First-principles data

When Mg4AgAl3 (P4/mmm) is calculated with vdW-DF3-opt1, the unit-cell volume (8 atoms) is 149.4 Å³. We ran r2SCAN+D3(BJ) on Bi4S4I3Cl (Pm, no. 6) and found that its unit cell volume (12 atoms) is 358.8 Å³ and its volume per atom is 29.90 Å³. When HgO (Cmcm, no. 63) is calculated with rev-vdW-DF2, the conventional cell volume is 142.8 Å³, the number of formula units Z is 4 and the volume per atom is 17.85 Å³. When Al2InSb3 (I-4m2, no. 119) is calculated with GGA-PBEsol, the conventional cell volume is 371.9 Å³ and the number of atoms in the cell is 12. When Ir3Ge2 (Cmcm, no. 63) is calculated with r²SCAN, the cell volume (20 atoms) is 298.0 Å³. We ran r2SCAN+rVV10 on Ba2PI (R-3m, no. 166) and found that its unit cell volume (hexagonal axes) is 479.8 Å³, its number of atoms in the cell is 12 and its volume per atom is 39.98 Å³. We ran SevenNet-0 (machine-learned potential) on Ti6BSi2 (P-62m, no. 189) and found that its cell volume (9 atoms) is 132.6 Å³. We ran r2SCAN+D4 on α-N (Pa-3, no. 205) and found that its unit cell volume is 175.2 Å³ and its number of atoms in the cell is 8. When WCdSr2O6 (Imm2, no. 44) is calculated with GGA-PBEsol, the unit cell volume (Z = 2) is 277.8 Å³ and the volume per atom is 13.89 Å³. We ran MACE-MPA-0 (machine-learned potential) on GeO2 (C2/m, no. 12) and found that its unit cell volume (Z = 6) is 184.9 Å³. We ran r2SCAN+rVV10 on Hf2CsSe6 (Immm, no. 71) and found that its unit-cell volume is 467.3 Å³ and its number of formula units Z is 2. When MgPtPd2 (P4/mmm) is calculated with GGA-PBEsol, the volume of the conventional unit cell (Z = 1) is 59.62 Å³.